| Compound | Symmetry | Method | Result |
|---|---|---|---|
| Nb2RuPdSn2 | I-42d | r²SCAN | maximum longitudinal piezoelectric stress coefficient 1.12 C/m²; highest longitudinal piezoelectric charge constant d 8.2 pC/N; maximum shear piezoelectric charge constant 15.5 pC/N; unsigned hydrostatic piezo coefficient dh 0.0 pC/N; piezoelectric voltage constant g33 maximized over crystal orientation 25.3 mV m/N; (k_t²)_max 1.6 % |
| ZnGa2Te2S2 | P1 | r2SCAN+rVV10 and r2SCAN | maximum longitudinal piezoelectric stress coefficient 0.17 C/m²; highest longitudinal piezoelectric charge constant d 2.5 pC/N; maximum shear piezoelectric charge constant 4.3 pC/N; unsigned hydrostatic piezo coefficient dh 1.1 pC/N; piezoelectric voltage constant g33 maximized over crystal orientation 27.1 mV m/N; (k_t²)_max 0.3 % |
| tetragonal platinum scandium tantalum oxide (PtScTaO6) | P42nm | r²SCAN | maximum longitudinal piezoelectric stress coefficient 0.50 C/m²; highest longitudinal piezoelectric charge constant d 2.0 pC/N; maximum shear piezoelectric charge constant 4.1 pC/N; unsigned hydrostatic piezo coefficient dh 2.0 pC/N; piezoelectric voltage constant g33 maximized over crystal orientation 12.1 mV m/N; (k_t²)_max 0.5 % |
| hexagonal Ca4OCl6 | P63mc | r²SCAN | maximum longitudinal piezoelectric stress coefficient 0.14 C/m²; highest longitudinal piezoelectric charge constant d 2.5 pC/N; maximum shear piezoelectric charge constant 3.4 pC/N; unsigned hydrostatic piezo coefficient dh 0.5 pC/N; piezoelectric voltage constant g33 maximized over crystal orientation 32.3 mV m/N; (k_t²)_max 0.3 % |
| Mg2GeSiN4 | Pmn21 | r²SCAN | maximum longitudinal piezoelectric stress coefficient 1.30 C/m²; highest longitudinal piezoelectric charge constant d 5.7 pC/N; maximum shear piezoelectric charge constant 7.9 pC/N; unsigned hydrostatic piezo coefficient dh 0.4 pC/N; piezoelectric voltage constant g33 maximized over crystal orientation 62.5 mV m/N; (k_t²)_max 6.1 % |
| rhombohedral silver bismuth sulfide (Ag3BiS3) | R3c | r²SCAN | maximum longitudinal piezoelectric stress coefficient 0.83 C/m²; highest longitudinal piezoelectric charge constant d 42.5 pC/N; maximum shear piezoelectric charge constant 48.1 pC/N; unsigned hydrostatic piezo coefficient dh 22.5 pC/N; piezoelectric voltage constant g33 maximized over crystal orientation 287 mV m/N; (k_t²)_max 15.2 % |
| hexagonal lutetium tantalum oxide (LuTa7O19) | P-6c2 | r²SCAN | maximum longitudinal piezoelectric stress coefficient 0.06 C/m²; highest longitudinal piezoelectric charge constant d 1.1 pC/N; maximum shear piezoelectric charge constant 2.3 pC/N; unsigned hydrostatic piezo coefficient dh 0.0 pC/N; piezoelectric voltage constant g33 maximized over crystal orientation 4.3 mV m/N; (k_t²)_max 0.0 % |
| SrRuIrO6 | P312 | r2SCAN and HSE06 | maximum longitudinal piezoelectric stress coefficient 0.29 C/m²; highest longitudinal piezoelectric charge constant d 3.1 pC/N; maximum shear piezoelectric charge constant 6.3 pC/N; unsigned hydrostatic piezo coefficient dh 0.0 pC/N; piezoelectric voltage constant g33 maximized over crystal orientation 18.9 mV m/N; (k_t²)_max 0.2 % |
| rhombohedral As2TeSe2 | R3m | r2SCAN+rVV10 and r2SCAN | maximum longitudinal piezoelectric stress coefficient 9.46 C/m²; unsigned hydrostatic piezo coefficient dh 16.5 pC/N; piezoelectric voltage constant g33 maximized over crystal orientation 102 mV m/N; (k_t²)_max 9.5 %; largest effective transverse piezoelectric coefficient of a clamped film 13.8 C/m² |
| rhombohedral Cu3NbSe3S | R3m | r²SCAN | maximum longitudinal piezoelectric stress coefficient 0.16 C/m²; highest longitudinal piezoelectric charge constant d 3.8 pC/N; maximum shear piezoelectric charge constant 5.8 pC/N; unsigned hydrostatic piezo coefficient dh 0.6 pC/N; piezoelectric voltage constant g33 maximized over crystal orientation 60.7 mV m/N; (k_t²)_max 0.7 % |
| tetragonal strontium bismuth oxide (Sr4Bi2O) | I4mm | r2SCAN+rVV10 and r2SCAN | maximum longitudinal piezoelectric stress coefficient 2.28 C/m²; highest longitudinal piezoelectric charge constant d 59.5 pC/N; maximum shear piezoelectric charge constant 56.8 pC/N; unsigned hydrostatic piezo coefficient dh 30.9 pC/N; piezoelectric voltage constant g33 maximized over crystal orientation 140 mV m/N; (k_t²)_max 26.9 % |
| AgScTe2 | R3m | r2SCAN+rVV10 and r2SCAN | maximum longitudinal piezoelectric stress coefficient 0.30 C/m²; highest longitudinal piezoelectric charge constant d 12.5 pC/N; maximum shear piezoelectric charge constant 23.5 pC/N; unsigned hydrostatic piezo coefficient dh 2.4 pC/N; piezoelectric voltage constant g33 maximized over crystal orientation 73.3 mV m/N; (k_t²)_max 0.8 % |
| monoclinic thallium copper tantalum sulfide (Tl3Cu3Ta2S8) | C2 | r2SCAN+rVV10 and r2SCAN | maximum longitudinal piezoelectric stress coefficient 0.11 C/m²; highest longitudinal piezoelectric charge constant d 5.7 pC/N; maximum shear piezoelectric charge constant 16.5 pC/N; unsigned hydrostatic piezo coefficient dh 2.9 pC/N; piezoelectric voltage constant g33 maximized over crystal orientation 38.6 mV m/N; (k_t²)_max 0.2 % |